DFT results

C13H14Cl2CoN2 [Imm2]
functional: r2SCAN+rVV10
mean onsite force constant of the nitrogen atoms: 783 N/m
mean onsite force constant of the hydrogen atoms: 238 N/m
mean onsite force constant of the cobalt atoms: 180 N/m
mean onsite force constant of the carbon atoms: 784 N/m
mean onsite force constant of the chlorine atoms: 64 N/m